Calculated properties

formula & symmetry & case & theory & remark & result \\
\hline
InBiS & C2/m, #12 & - & r2SCAN+rVV10 & - & phonon cut-off frequency ν$_{max}$ 280 cm-1; highest longitudinal-optic mode frequency at the Brillouin zone centre 273 cm-1; first moment of the normalized phonon density of states 136 cm-1; Debye temperature from the mean lattice vibrational frequency 261 K; width of the widest forbidden frequency range between phonon bands 43 cm-1; vibrational energy at 0 K 25.3 meV/atom \\
Hf$_5$Si$_3$ & I4/mcm, #140 & - & r²SCAN & - & average Bader volume per Hf atom 16.1 Å3; average Bader volume per Si atom 21.8 Å3 \\
amorphous Si43N31H26 at 2.495 g/cm³ & - & - & r2SCAN+rVV10 & a learned potential made the glass; this method failed its lab check; its conductivities tend to be low & Allen–Feldman κ at 600 K 1.06 W m-1 K-1 \\
ordered TaGe$_{0.75}$Sn$_{0.25}$ & Pm, #6 & - & r2SCAN+SOC & - & cell volume per atom 19.0 Å³ per atom \\
SnPt$_2$Sc & I4/mmm, #139 & - & PET-OMAD-S (machine-learned potential) & - & lowest optical phonon frequency at Γ (imaginary shown as negative) 36.51 cm-1 \\
Rb2PbZrSe4 & P2/m & - & r2SCAN + SOC & - & hole-band spin splitting 0.00 meV; valence-band spin-splitting constant 0.00 eV Å; conduction-electron spin splitting 0.00 meV; linear spin-splitting coefficient of the conduction band 0.00 eV Å \\
Sn$_4$Cu$_4$Ho$_3$ & C2/m, #12 & - & r²SCAN & - & Cu–Cu nearest-neighbor distance 2.60 Å; shortest Cu–Sn bond length 2.60 Å; shortest Ho–Sn bond length 3.02 Å; shortest Ho–Cu bond length 3.06 Å \\
amorphous GeO2 & - & interstitial Ag, mean over sites & r²SCAN & the same calculation in HSE06 failed its lab check; a learned potential made the glass & charge-state transition level (2+/+) referenced to the VBM -0.47 eV; charge-state transition level (+/0) referenced to the VBM 3.66 eV; charge-state transition level (0/-) referenced to the VBM 3.00 eV; charge-state transition level (+/-) referenced to the VBM 3.33 eV \\
Pu$_2$KS$_6$ & Immm, #71 & - & r²SCAN & - & saturation magnetisation μ_0M_s 0.47 T; spin polarisation at the Fermi level 100 % \\
MoW$_2$ZrSe$_3$S$_5$ & Pm, #6 & under uniaxial strain of -0.5% in the [100] direction & HSE06+D3(BJ) & - & theoretical VBM–CBM gap 0.00 eV \\
P63/mmc InGaO3(0001) on Fd-3m Si(111) & - & - & r2SCAN+rVV10 & - & shortest film–substrate distance 1.70 Å \\
Pb$_3$K$_4$O$_8$ & R-3m, #166 & - & r²SCAN & - & ΔH$_f$ -1.26 eV atom⁻¹ \\